formula & symmetry & functional & remark & result \\
\hline
AgCuY$_2$O$_4$ & #187 & DFT (PBEsol) & - & conventional cell volume (8 atoms) 124.8 Å³ \\
Sr2Al2O5 & Ima2 & r2SCAN meta-GGA & - & cell volume 447.1 Å³; number of atoms in the cell 36 \\
Ta$_7$Se$_2$S & #129 & r²SCAN+rVV10 & - & unit cell volume (Z = 2) 363.4 Å³ \\
Er₂CuO₄ & I4/mmm & r2SCAN meta-GGA & - & volume of the unit cell 166.6 Å³; number of formula units Z 2 \\
WS3 & P4/ncc & r²SCAN+D3(BJ) & - & cell volume V (16 atoms) 382.5 Å³ \\
fcc Fe & #225 & DFT (PBE) & not the ground state & cell volume V 42.70 Å³; number of atoms in the cell 4 \\
Mo$_2$BaO$_4$ & #74 & r2SCAN meta-GGA & - & unit-cell volume 404.2 Å³; number of atoms in the cell 28 \\
V6Sn2O & Fm-3m & SG4 & - & cell volume V (Z = 4) 491.1 Å³ \\
ReGe$_2$ & #139 & r2SCAN meta-GGA & - & volume of the unit cell (6 atoms) 88.98 Å³ \\
Ti6VIr5 & Cmmm & r2SCAN meta-GGA & - & cell volume V (Z = 2) 353.8 Å³ \\
Bi$_2$MgEu & #69 & MACE-MPA-0 (machine-learned potential) & - & unit cell volume (32 atoms) 997.7 Å³ \\
Zn$_2$CaAs$_2$ & #164 & PET-OMAD-S (machine-learned potential) & - & volume of the conventional unit cell (Z = 1) 101.8 Å³ \\
CoBiO$_3$ & #161 & MACE-MPA-0 (machine-learned potential) & - & volume of the conventional unit cell (hexagonal axes, 30 atoms) 378.1 Å³ \\
HfTiO4 & Pmmn & PET-OMat-S (machine-learned potential) & - & volume of the conventional unit cell (12 atoms) 128.8 Å³ \\
Al$_2$Ca$_3$O$_6$ & #139 & r²SCAN+D3(BJ) & - & volume of the conventional unit cell 249.4 Å³; number of formula units Z 2; volume per atom 11.34 Å³ \\
AgRbO$_2$ & #15 & DFT-LDA & - & volume of the unit cell 324.2 Å³; number of atoms in the cell 16 \\